DFT results

Co$_{2}$Si$_{5}$ (P$\bar{3}$m1, trigonal)
functional: r2SCAN
total magnetic moment: 0.00 μB per formula unit

Pd$_{5}$AlSb (P4/mmm, tetragonal)
functional: r2SCAN
total magnetic moment: 0.00 μB per formula unit

B19 MoIr (Pmma, orthorhombic)
functional: PBE
total magnetic moment: 0.00 μB per formula unit

FeMn$_{3}$Te$_{4}$ (C2/m, monoclinic)
functional: PBE
remark: another spin order may be lower
total magnetic moment: 1.15 μB per formula unit

Mg$_{5}$Mn$_{2}$O$_{7}$ (I4/mmm, tetragonal)
functional: r2SCAN
total magnetic moment: 0.00 μB per formula unit

Zr$_{4}$Al$_{2}$S (C2/m, monoclinic)
functional: r²SCAN+rVV10
total magnetic moment: 0.00 μB per formula unit

Pd14CuBi (Amm2)
functional: r2SCAN
total magnetic moment: 2.6 μB per formula unit

IrF$_{4}$ (iridium(IV) fluoride) (Fdd2, orthorhombic)
functional: SCAN+rVV10
total magnetic moment: 1.0 μB per formula unit

CoPt$_{3}$Ni$_{3}$ (Imm2, orthorhombic)
functional: HSE06
remark: another spin order may be lower
total magnetic moment: 6.11 μB per formula unit

LiVSi$_{2}$O$_{6}$ clinopyroxene (C2/c, monoclinic)
functional: r²SCAN+U
total magnetic moment: 0.00 μB per formula unit

Li$_{2}$MnFeO$_{4}$ (I$\bar{4}$m2, tetragonal)
functional: r2SCAN
total magnetic moment: 0.00 μB per formula unit

GeCrTe3 (R-3)
functional: LDA+U
total magnetic moment: 3.00 μB per formula unit

Co2AgCu (Cm)
functional: HSE06
remark: doubtful: the cells may be in different spin or electronic states, so their differences needn't come from the stated change; another spin order may be lower
total magnetic moment: 3.93 μB per formula unit

NaCl-type neodymium(II) oxide
functional: PBE
remark: other calculations of this phase find no net moment
total magnetic moment: 3.65 μB per formula unit

Sc$_{5}$Mo$_{2}$ (I4/mmm, tetragonal)
functional: PBEsol
total magnetic moment: 0.00 μB per formula unit

NiIrCl$_{5}$ (Immm, orthorhombic)
functional: r²SCAN+U+rVV10
total magnetic moment: 0.36 μB per formula unit

Ti2Re2S3Te5 (P3m1)
functional: rVV10
remark: doubtful; another spin order may be lower
total magnetic moment: 0.61 μB per formula unit

HfZr$_{2}$C$_{2}$ (R$\bar{3}$m, rhombohedral)
functional: r2SCAN
total magnetic moment: 0.00 μB per formula unit

ScZr$_{3}$Ni$_{2}$ (Pmc2$_{1}$, orthorhombic)
functional: r2SCAN
total magnetic moment: 0.00 μB per formula unit

Ca$_{2}$Co$_{3}$As$_{4}$ (P4mm, tetragonal)
functional: r2SCAN
remark: another spin order may be lower
total magnetic moment: 1.12 μB per formula unit

Na$_{2}$HgTiO$_{4}$ (P2/c, monoclinic)
functional: r2SCAN
total magnetic moment: 0.00 μB per formula unit

Cu2Al6O5(BO3)4 (Cm)
functional: r²SCAN+U
total magnetic moment: 0.00 μB per formula unit

Mn2MoO6 (P42/mnm)
functional: r²SCAN+U
total magnetic moment: 8.00 μB per formula unit

SrRuSi$_{2}$ (P2$_{1}$/m, monoclinic)
functional: r²SCAN+rVV10
total magnetic moment: 0.00 μB per formula unit